Simulation summary

We ran SevenNet-0 (machine-learned potential) on Na4CdAs2 [R-3m, No. 166] (biaxially strained by +2.4% in the (0001) plane, cell otherwise fixed) and found that its energy relative to the unstrained cell is 3.774 meV/atom and its mean in-plane stress, positive in tension is 0.824 GPa.

When P2_13 PdGa(100) on a Pm-3m ErMg(110) substrate is calculated with r2SCAN+rVV10, the work of separation is 2.57 J/m², the shortest distance across is 2.55 Å and the contact potential is 0.652 eV.

When BaPO3 [Fm-3m, No. 225] is calculated with r2SCAN, the electron effective mass is 0.32 electron masses.

We ran r2SCAN on Y6SbO12 [R-3] and found that its rms displacement along one axis at 298 K (Y) is 0.073 Å, its rms displacement along one axis at 298 K (Sb) is 0.057 Å and its rms displacement along one axis at 298 K (O) is 0.081 Å.

We ran HSE06 on interstitial O at the C49-TiSi2(021)/Si(110) interface (impurity sheet density 1.19×10¹⁴ cm⁻²) (remark: another sort of site lies lower; an idealized interface; the same calculation in r2SCAN failed its lab check) and found that its shift of the electron barrier (doped less clean) is -0.04 eV.

When CaY5 [P-62m, No. 189] is calculated with r2SCAN, the nearest neighbours (Y–Y) is 3.63 Å and the nearest neighbours (Ca–Y) is 3.64 Å.

When Ag2BeSnSe4 [I-4] is calculated with r2SCAN+rVV10 and r2SCAN, the strongest infrared line is 468 cm-1, the strongest infrared line's intensity is 898 km/mol, the total infrared intensity is 1907 km/mol and the highest polar longitudinal frequency is 484 cm-1.

We ran r2SCAN on BaAl(BO3)F2 [P-62c, No. 190] and found that its rms displacement at 298 K (Ba, c) is 0.087 Å, its rms displacement at 298 K (Ba, perpendicular to c) is 0.089 Å, its rms displacement at 298 K (Al, c) is 0.085 Å, its rms displacement at 298 K (Al, perpendicular to c) is 0.072 Å, its rms displacement at 298 K (B, c) is 0.092 Å and its rms displacement at 298 K (B, perpendicular to c) is 0.071 Å.